DFT results

According to r2SCAN+rVV10, La$_4$IrTe$_2$Se (P2/m, no. 10) has a cell volume (Z = 1) of 247.5 Å³ and a volume per atom of 30.94 Å³.
At the PBE level, NaCu$_2$CrCl$_6$ (R$\bar{3}$, no. 148) shows a unit cell volume (hexagonal axes, 30 atoms) of 680.4 Å³.
According to r2SCAN, TiMo(PO$_4$)$_3$ (R$\bar{3}$, no. 148) has a unit cell volume (hexagonal axes) of 1386 Å³ and a number of formula units Z of 6.
At the EAM (force field) level, Fe$_2$Pd$_7$ (P$\bar{3}$1m, no. 162) shows a unit cell volume (9 atoms) of 126.8 Å³.
At the r2SCAN level, CsTlSnCl$_6$ (F$\bar{4}$3m, no. 216) shows a unit cell volume (36 atoms) of 1077 Å³ and a volume per atom of 29.91 Å³.
According to r2SCAN+rVV10, Ba5Au2O2 (C2/m) has a unit-cell volume of 555.5 Å³ and a number of formula units Z of 2.
According to r2SCAN, RbKO (P$\bar{6}$2m, no. 189) has a unit cell volume (9 atoms) of 190.7 Å³.
At the r2SCAN+D3(BJ)-ATM level, CuAgHgSnS$_4$ (I$\bar{4}$, no. 82) shows a conventional cell volume of 362.2 Å³ and a number of formula units Z of 2.
At the PBEsol level, Zn$_2$SSe (I$\bar{4}$2d, no. 122) shows a volume of the conventional unit cell (16 atoms) of 332.1 Å³.
According to PBE+D3, cuprite (Cu$_2$O) has a conventional cell volume (Z = 2) of 77.38 Å³.
According to r2SCAN, In$_2$AlAs$_2$Sb (Imm2, no. 44) has a conventional cell volume of 344.0 Å³, a number of formula units Z of 2 and a volume per atom of 28.67 Å³.
According to r2SCAN+rVV10+SOC, ZrB$_{12}$ (Fm$\bar{3}$m, no. 225) has a volume of the unit cell (Z = 4) of 402.9 Å³ and a volume per atom of 7.749 Å³.
According to rev-vdW-DF2, WPtSe$_4$ (C2/m, no. 12) has a unit cell volume of 257.9 Å³ and a number of atoms in the cell of 12.
According to PET-OMat-S (machine-learned potential), TiNi$_2$Ag (Fm$\bar{3}$m, no. 225) has a volume of the unit cell (16 atoms) of 217.4 Å³.
At the r2SCAN level, Hf2Ir2Co2ZnIn (P-4m2) shows a cell volume (Z = 1) of 123.7 Å³.
According to SevenNet-0 (machine-learned potential), K$_2$SrTa$_2$O$_7$ (I4/mmm, no. 139) has a volume of the unit cell of 355.7 Å³ and a number of formula units Z of 2.